First-principles data

Task: estimate the MACE-MPA-0 (machine-learned potential) result for BaLuTe2 (R-3m).
Answer: lowest optical phonon at the zone centre (negative if imaginary) 63.87 cm⁻¹

Task: estimate the r2SCAN meta-GGA result for CsPbCO3F (P-6m2).
Answer: lowest optical phonon at the zone centre (negative if imaginary) -70.35 cm⁻¹

Task: estimate the PET-MAD-S 1.6 (machine-learned potential) result for Y2AlInO6 (Cm).
Answer: lowest optical phonon at the zone centre (negative if imaginary) 86.06 cm⁻¹

Q: What does DFT (PBEsol) give for Sr2PdPtH8 (C2/m)?
A: The lowest optical phonon at the zone centre (negative if imaginary) is 66.35 cm⁻¹.

Task: estimate the DFT (PBEsol) result for 2H-Au.
Answer: lowest optical phonon at the zone centre (negative if imaginary) 39.45 cm⁻¹

Task: estimate the DFT (PBEsol) result for shandite-type Ni3In2Se2 (-0.75% biaxial strain in the (11-20) plane).
Answer: lowest optical phonon at the zone centre (negative if imaginary) 81.24 cm⁻¹

Task: estimate the rVV10 result for VZrS3Te (P3m1).
Answer: lowest optical phonon at the zone centre (negative if imaginary) 27.00 cm⁻¹

Q: What does HSE06 hybrid DFT give for BaCdCu2Zn (I-4m2) (on the lattice of BaCdAu2Zn)?
A: The lowest optical phonon at the zone centre (negative if imaginary) is 70.82 cm⁻¹.

Q: What does r2SCAN meta-GGA give for CsRbPb2Br6 (Pmn21)?
A: The lowest optical phonon at the zone centre (negative if imaginary) is 19.18 cm⁻¹, the mean electronic relative permittivity is 3.667 and the long-wavelength refractive index (mean over directions) is 1.915.

Q: What does DFT (PBEsol) give for AgSbSe (Pmn21)?
A: The lowest optical phonon at the zone centre (negative if imaginary) is 34.32 cm⁻¹.

Q: What does HSE06 hybrid DFT give for Mg2CdZnSe4 (I-42m)?
A: The lowest optical phonon at the zone centre (negative if imaginary) is 65.31 cm⁻¹.

Q: What does rVV10 give for PdSn (P63/mmc)?
A: The lowest optical phonon at the zone centre (negative if imaginary) is 93.21 cm⁻¹.